Simulation summary

Calculations on C<sub>16</sub>H<sub>10</sub>FNOS (P-1, #2) with r²SCAN+rVV10 shifted to the HSE06 gap yield a direct absorption edge (α = 1 μm⁻¹) of 3.33 eV, a theoretical absorption onset energy minus bandgap of 0.13 eV, a direct absorption edge (α = 10 μm⁻¹) of 3.37 eV, an absorption coefficient at 589 nm from direct transitions of 0.00 per μm and an ideal solar cell efficiency η (thickness L = 0.5 μm, direct absorption) of 2.0 %.